First-principles data

Cu-Pt-Ag compound CuPtAg4 in C2/m, No. 12 / LDA / volume of the unit cell (Z = 2) 181.0 Å³
Mg-Ag-Zn compound Mg3Ag3Zn2 in Immm, No. 71 / r²SCAN / volume of the unit cell (Z = 2) 273.6 Å³
Ta8Si3C in P422 / r²SCAN+rVV10 / volume of the unit cell (Z = 1) 181.9 Å³ / volume per atom 15.16 Å³
Ta-Co-Al compound Ta2CoAl3 in R-3m, No. 166 / MACE-MPA-0 (machine-learned potential) / volume of the unit cell (hexagonal axes, Z = 3) 266.6 Å³
Pd-Au-In compound Pd4Au3In2 in C2/m, No. 12 / SevenNet-l3i5 (machine-learned potential) / volume of the unit cell (Z = 2) 313.3 Å³
LiAlF4 in R-3m / SevenNet-0 (machine-learned potential) / volume of the unit cell (hexagonal axes) 170.5 Å³ / number of atoms in the cell 18
Ta-W-Mo compound Ta2W3Mo2 in R-3m, No. 166 / PET-OMat-S (machine-learned potential) / volume of the unit cell (hexagonal axes) 347.2 Å³ / number of formula units Z 3
strontium copper gold arsenide Sr4CuAuAs2 in I4mm, No. 107 / GGA-PBEsol / volume of the unit cell 850.2 Å³ / number of atoms in the cell 32
ordered CaHf0.5Zr0.5Sb in P-4m2, No. 115 / r²SCAN+rVV10 / volume of the unit cell 156.9 Å³ / number of atoms in the cell 6 / volume per atom 26.15 Å³
calcium lanthanum carbide Ca2La2C in R-3m, No. 166 / r²SCAN+rVV10 / volume of the unit cell (hexagonal axes) 494.4 Å³ / number of atoms in the cell 15
CsPaAsP in R-3m / r²SCAN / volume of the unit cell (hexagonal axes, Z = 6) 773.0 Å³
TiGeSi in C2/c / PET-MAD-S 1.6 (machine-learned potential) / volume of the unit cell 177.9 Å³ / number of formula units Z 4 / volume per atom 14.82 Å³
Zr3RuPt2 in P4/mmm / MACE-MPA-0 (machine-learned potential) / volume of the unit cell 111.5 Å³ / number of atoms in the cell 6
Ba2IrS6 in Fm-3m / HSE / volume of the unit cell (36 atoms) 791.0 Å³ / volume per atom 21.97 Å³
ordered KTa0.5Nb0.5O3 in P4/mmm, No. 123 / GGA-PBEsol / volume of the unit cell (10 atoms) 126.9 Å³ / volume per atom 12.69 Å³
gadolinium copper oxide GdCuO2 in R-3m, No. 166 / rigid-ion Morse (force field) (remark: doubtful: it relaxed to a cell whose proportions differ from the given one's by over 8%) / volume of the unit cell (hexagonal axes) 190.1 Å³ / number of atoms in the cell 12
La3Au3SbAs2H3 in R3, No. 146 / vdW-DF2 / volume of the unit cell (hexagonal axes) 793.2 Å³ / number of atoms in the cell 36
ordered Mg2Si0.5Ge0.5 in P4/mmm, No. 123 / r²SCAN / volume of the unit cell 127.8 Å³ / number of atoms in the cell 6
lithium magnesium arsenide Li2MgAs2 in P31m, No. 157 / r²SCAN+rVV10 / volume of the unit cell 269.5 Å³ / number of formula units Z 3 / volume per atom 17.97 Å³
Cu2ZnSnSeS3 in P1, No. 1 / HSE / volume of the unit cell 167.8 Å³ / number of formula units Z 1 / volume per atom 20.98 Å³
ZnSO4 in P3_121, No. 152 / GGA-PBE / volume of the unit cell (Z = 3) 253.4 Å³ / volume per atom 14.08 Å³
MgHgZn2S4 in P3m1 / r²SCAN / volume of the unit cell 174.9 Å³ / number of atoms in the cell 8
Sc2ZnGa in P4/mmm / rev-vdW-DF2 / volume of the unit cell (Z = 1) 73.50 Å³
Pb6ZnSnSe3Te5 in Amm2 / SevenNet-0 (machine-learned potential) / volume of the unit cell 1014 Å³ / number of formula units Z 2
wurtzite BP in P63mc / PET-OMat-S+D3(BJ) (machine-learned potential) / volume of the unit cell (Z = 2) 45.77 Å³
beta-NaFeO2-type ZnGeN2 / GGA-PBEsol / volume of the unit cell (Z = 4) 182.2 Å³
indium sulfide InS in C2/m, No. 12 / PET-OMAD-S+D3(BJ) (machine-learned potential) / volume of the unit cell 169.5 Å³ / number of formula units Z 4
chalcopyrite AgInSe2 / GGA-PBEsol / volume of the unit cell 437.0 Å³ / number of formula units Z 4
CrMnTe2 in R3m / BLYP / volume of the unit cell (hexagonal axes, 12 atoms) 402.7 Å³
tungsten phosphide WP in P-6m2, No. 187 / r²SCAN / volume of the unit cell 28.92 Å³ / number of atoms in the cell 2
LaAlB2O6 in R-3 / MACE-MPA-0 (machine-learned potential) / volume of the unit cell (hexagonal axes, 30 atoms) 321.4 Å³
thorium phosphide ThP2 in P2_1/m, No. 11 / r²SCAN / volume of the unit cell 273.4 Å³ / number of formula units Z 4